DFT results

orthorhombic Sn4PdPtBa2 in Amm2 was studied in r²SCAN, where its cell volume V (Z = 2) equals 442.6 Å³ and its volume per atom equals 27.67 Å³.
Within HSE06, monoclinic NiPd5 in C2/m is found to have a cell volume V (12 atoms) of 175.6 Å³.
monoclinic Ag3Cd in C2/m was studied in PBEsol, where its cell volume V equals 138.9 Å³, its number of formula units Z equals 2 and its volume per atom equals 17.36 Å³.
orthorhombic PdScSi in Pnma was studied in r²SCAN, where its cell volume V (Z = 4) equals 198.4 Å³.
Within r²SCAN, wurtzite boron arsenide is found to have a cell volume V of 54.78 Å³ and a number of formula units Z of 2.
rock-salt RbI in Fm-3m was studied in PBE, where its cell volume V (Z = 4) equals 420.5 Å³.
B2 ruthenium aluminide was studied in PBE, where its cell volume V (Z = 1) equals 27.11 Å³.
Within PBEsol, hexagonal PtSe in P6_3/mmc is found to have a cell volume V (Z = 2) of 73.31 Å³ and a volume per atom of 18.33 Å³.